Calculated properties

Crystal & Space group & Case & Functional & Remark & avg. interatomic distance for bonded Al–O pairs [Å] & avg. interatomic distance for bonded As–O pairs [Å] \\
\hline
(Al$_x$As$_{1-x}$)$_2$O$_3$ (x = 0.75) & R$\bar{3}$c & statistically disordered mixed crystal & r²SCAN & The cell didn't keep the structure that is given, since its atoms moved up to 2.2 Å from their sites, so its values are those of a distorted form & 1.86 & 1.87 \\